Calculated properties

## SrCaLa2Au in P4/mmm
SG4 results
unit cell volume: 199.7 Å³
number of atoms in the cell: 5
volume per atom: 39.93 Å³

## Ti2Pd3Au4 in C2/m
HSE06 results
cell volume V: 286.3 Å³
number of formula units Z: 2

## Hf5ZrIn6 in Cmmm
r2SCAN results
unit cell volume (24 atoms): 514.6 Å³

## K5LaTe8 in I-4
r²SCAN+rVV10 results
unit-cell volume: 1149 Å³
number of atoms in the cell: 28
volume per atom: 41.04 Å³

## Mg3WO6 in R3
PBEsol results
cell volume V (hexagonal axes, Z = 3): 315.6 Å³

## HfSi3Se8 in C2/m
r2SCAN results
unit cell volume: 525.8 Å³
number of atoms in the cell: 24
volume per atom: 21.91 Å³

## LaMnAlO4 in P1
r²SCAN+U results
unit-cell volume: 870.1 Å³
number of formula units Z: 11

## SnTiI8 in P2
PET-OMAD-S+D3(BJ) (machine-learned potential) results
conventional cell volume (10 atoms): 341.2 Å³

## Ga4SnSe7 in Pc
rev-vdW-DF2 results
cell volume: 645.1 Å³
number of formula units Z: 2
volume per atom: 26.88 Å³

## Ta2NbGe6 in C222
LDA results
unit cell volume: 278.6 Å³
number of formula units Z: 2

## SrZnOTe in P63mc
MACE-MPA-0 (machine-learned potential) results
conventional cell volume (Z = 2): 192.1 Å³

## YScGa2N4 in C2/m
PET-MAD-S 1.6 (machine-learned potential) results
cell volume V (Z = 2): 177.9 Å³

## Pb2MnSe2Te in P3m1
PBEsol results
unit-cell volume: 159.4 Å³
number of formula units Z: 1
volume per atom: 26.56 Å³

## CaCdO2 in P4/mmm
HSE06 results
unit cell volume (Z = 1): 53.44 Å³

## tetragonal KN3 in I4/mcm
r²SCAN+rVV10 results
unit cell volume (Z = 4): 252.5 Å³

## Mn3Fe3Co in R3m
PET-OMat-S (machine-learned potential) results
remark: not the ground state
volume of the unit cell (hexagonal axes): 221.1 Å³
number of atoms in the cell: 21
volume per atom: 10.53 Å³

## Ga3Al5N7P in P3m1
PBEsol results
unit cell volume (16 atoms): 187.2 Å³
volume per atom: 11.70 Å³

## KGaHg2 in F-43m
WC results
conventional cell volume (Z = 4): 395.9 Å³

## Ge2STe in Pmmn
PBEsol results
volume of the unit cell: 180.5 Å³
number of formula units Z: 2

## Fe2Ni8Al in C2/m
r2SCAN results
volume of the unit cell (22 atoms): 241.1 Å³
volume per atom: 10.96 Å³

## SrPbSSe in P4/mmm
MS2 results
cell volume (4 atoms): 113.6 Å³
volume per atom: 28.39 Å³

## SiSe2 in P42/mnm
MACE-MPA-0 (machine-learned potential) results
remark: doubtful: it relaxed to a cell whose proportions differ from the given one's by over 8%
conventional cell volume (Z = 2): 141.1 Å³

## Sr2MnAs2 in Ibam
r²SCAN+rVV10 results
conventional cell volume: 538.4 Å³
number of formula units Z: 4

## Li6Ce4F19 in I23
r²SCAN+U results
unit cell volume (Z = 2): 642.6 Å³